Calculated properties

Crystal; Space group; Functional; Result
C7H8CuIN2O2; No. 2; r2SCAN+rVV10; "elastic stiffness constant C11 22.7 GPa; elastic stiffness constant C12 11.2 GPa; elastic stiffness constant C13 16.0 GPa; elastic stiffness constant C22 36.8 GPa; elastic stiffness constant C23 16.3 GPa; elastic stiffness constant C33 28.9 GPa"
Ba3Si2P4; C2/c; r2SCAN+rVV10; "elastic stiffness constant C44 17.6 GPa; elastic stiffness constant C55 21.2 GPa; elastic stiffness constant C66 41.1 GPa; elastic stiffness constant C15 2.7 GPa; elastic stiffness constant C25 -2.3 GPa; elastic stiffness constant C35 5.9 GPa"
potassium yttrium diphosphate; No. 14; DFT (r2SCAN); elastic stiffness constant C46 -3.9 GPa
WRu3; Pmmn; DFT (r2SCAN); "elastic stiffness constant C44 154 GPa; elastic stiffness constant C55 174 GPa; elastic stiffness constant C66 171 GPa"
alpha-Li4Zn(PO4)2; -; DFT (r2SCAN); "elastic stiffness constant C11 123 GPa; elastic stiffness constant C12 45.3 GPa; elastic stiffness constant C13 31.3 GPa; elastic stiffness constant C22 108 GPa; elastic stiffness constant C23 40.7 GPa; elastic stiffness constant C33 122 GPa"
Rb2Sr(SeO4)2; No. 166; DFT (r2SCAN); "elastic stiffness constant C11 66.5 GPa; elastic stiffness constant C12 35.1 GPa; elastic stiffness constant C13 24.6 GPa; elastic stiffness constant C33 74.9 GPa; elastic stiffness constant C44 21.9 GPa; elastic stiffness constant C14 -2.4 GPa"
La2Pd2Ge; C2/c; DFT (r2SCAN); "elastic stiffness constant C11 122 GPa; elastic stiffness constant C12 74.7 GPa; elastic stiffness constant C13 61.7 GPa; elastic stiffness constant C22 120 GPa; elastic stiffness constant C23 78.6 GPa; elastic stiffness constant C33 118 GPa"
NbRh5Ga4; No. 123; DFT (r2SCAN); "elastic stiffness constant C11 352 GPa; elastic stiffness constant C12 142 GPa; elastic stiffness constant C13 165 GPa; elastic stiffness constant C33 335 GPa; elastic stiffness constant C44 104 GPa; elastic stiffness constant C66 85.1 GPa"